{"formula": "Cs2AgAl3F12", "sg": "R-3m", "xc": "r2SCAN meta-GGA", "field gradient Vzz (Al) [×10²¹ V/m²]": -2.67, "field gradient's asymmetry (Al)": 0.04, "quadrupole coupling size (Al) [MHz]": 9.47, "highest NQR line (Al) [MHz]": 2.84}
{"formula": "C8H11N3O3S", "sg": "P-1", "xc": "r²SCAN+rVV10", "field gradient Vzz (S) [×10²¹ V/m²]": 2.58, "field gradient's asymmetry (S)": 0.45, "quadrupole coupling size (S) [MHz]": 4.34, "highest NQR line (S) [MHz]": 2.24}
{"formula": "SrAg2In", "sg": "P63/mmc", "xc": "r2SCAN meta-GGA", "field gradient Vzz (In) [×10²¹ V/m²]": 13.0, "field gradient's asymmetry (In)": 0.00, "quadrupole coupling size (In) [MHz]": 243, "highest NQR line (In) [MHz]": 40.5}
{"formula": "FeNi12Sb3", "sg": "P4/mmm", "xc": "r2SCAN meta-GGA", "field gradient Vzz (Fe) [×10²¹ V/m²]": 0.47, "field gradient's asymmetry (Fe)": 0.00}
{"formula": "Tb3SbO7", "sg": "Cmcm", "xc": "r2SCAN meta-GGA", "field gradient Vzz (Sb) [×10²¹ V/m²]": 13.8, "field gradient's asymmetry (Sb)": 0.32, "quadrupole coupling size (Sb) [MHz]": 181, "highest NQR line (Sb) [MHz]": 53.3}
{"formula": "TlBaMnCl5", "sg": "C2/c", "xc": "r²SCAN+U+rVV10", "field gradient Vzz (Tl) [×10²¹ V/m²]": 14.2, "field gradient's asymmetry (Tl)": 0.45, "field gradient Vzz (Ba) [×10²¹ V/m²]": -9.88, "field gradient's asymmetry (Ba)": 0.37, "quadrupole coupling size (Ba) [MHz]": 56.4, "highest NQR line (Ba) [MHz]": 28.8}
{"formula": "MnNi2Zn2", "sg": "C2/m", "xc": "r2SCAN meta-GGA", "field gradient Vzz (Mn) [×10²¹ V/m²]": 3.23, "field gradient's asymmetry (Mn)": 0.09, "quadrupole coupling size (Mn) [MHz]": 25.7, "highest NQR line (Mn) [MHz]": 7.71, "field gradient Vzz (Ni) [×10²¹ V/m²]": 0.82, "field gradient's asymmetry (Ni)": 0.62}
{"formula": "Sc5Mg2", "sg": "I4/mmm", "xc": "r2SCAN meta-GGA", "field gradient Vzz (Mg) [×10²¹ V/m²]": -0.13, "field gradient's asymmetry (Mg)": 0.00, "quadrupole coupling size (Mg) [MHz]": 0.635, "highest NQR line (Mg) [MHz]": 0.190}
{"formula": "K2CdI4", "sg": "P2_1/m", "xc": "r²SCAN+rVV10", "field gradient Vzz (Cd) [×10²¹ V/m²]": 2.47, "field gradient's asymmetry (Cd)": 0.09}
{"formula": "La4Bi2Sb", "sg": "I-42d", "xc": "r²SCAN+rVV10", "field gradient Vzz (La) [×10²¹ V/m²]": -3.64, "field gradient's asymmetry (La)": 0.40, "quadrupole coupling size (La) [MHz]": 18.1, "highest NQR line (La) [MHz]": 3.82, "field gradient Vzz (Bi) [×10²¹ V/m²]": 15.0, "field gradient's asymmetry (Bi)": 0.27}
{"formula": "MgCo6AsP3", "sg": "Amm2", "xc": "r2SCAN meta-GGA", "field gradient Vzz (Mg) [×10²¹ V/m²]": 0.45, "field gradient's asymmetry (Mg)": 0.56, "quadrupole coupling size (Mg) [MHz]": 2.18, "highest NQR line (Mg) [MHz]": 0.619, "field gradient Vzz (As) [×10²¹ V/m²]": -8.28, "field gradient's asymmetry (As)": 0.57}
{"formula": "Y2Ir3AuSi4", "sg": "P-4m2", "xc": "r2SCAN meta-GGA", "field gradient Vzz (Y) [×10²¹ V/m²]": 4.61, "field gradient's asymmetry (Y)": 0.35}